Calculated properties

r2SCAN predicts that AgCMo₆ (#99) has a volume of the unit cell of 1167 Å³ and a number of formula units Z of 10.

r2SCAN gives CaMgNaPt₂ (#44) a volume of the unit cell of 211.4 Å³ and a number of formula units Z of 2.

HSE06+D3 predicts that AsBi₃Te₆ (#160) has a volume of the unit cell (hexagonal axes) of 919.5 Å³ and a number of formula units Z of 3.

PBE predicts that C₂MnTm₂ (#127) has a volume of the unit cell of 138.3 Å³, a number of formula units Z of 2 and a volume per atom of 13.83 Å³.

LAK gives Ge₂PbS₃ (#164) a volume of the unit cell of 140.2 Å³ and a number of atoms in the cell of 6.

r2SCAN predicts that B₆Co₁₂Gd (#166) has a volume of the unit cell (hexagonal axes) of 558.0 Å³ and a number of atoms in the cell of 57.

r2SCAN predicts that BiCa₂O₆Sc (#14) has a volume of the unit cell of 257.0 Å³, a number of formula units Z of 2 and a volume per atom of 12.85 Å³.

MEAM (force field) gives Co₃Pd₂ (#139) a volume of the unit cell of 125.5 Å³ and a number of formula units Z of 2.

r2SCAN gives GeIrNi (#38) a volume of the unit cell (Z = 6) of 241.2 Å³.

SevenNet-0 (machine-learned potential) predicts that L10 PtCo (P4/mmm) (remark: not the ground state) has a volume of the unit cell (Z = 1) of 27.16 Å³ and a volume per atom of 13.58 Å³.

EAM (force field) gives AlCu (#10) (remark: doubtful: it relaxed to a cell whose proportions differ from the given one's by over 8%) a volume of the unit cell (Z = 3) of 87.04 Å³.

PBEsol gives Al₃GaN₄ (#6) a volume of the unit cell of 85.51 Å³ and a number of formula units Z of 1.